Computed values

Co4PtPd2Ni3 (P4mm, tetragonal) by BLYP (remark: another spin order may be lower) => magnetic moment 9.80 μB per formula unit
MnMoO3(SeO3)·H2O (P-1, triclinic) by r2SCAN+U => magnetic moment 0.00 μB per formula unit
MgMnO(PO4) (Cc, monoclinic) by r2SCAN+U => magnetic moment 0.00 μB per formula unit
NaZnInTe3 (P21) by DFT (r2SCAN) => magnetic moment 0.00 μB per formula unit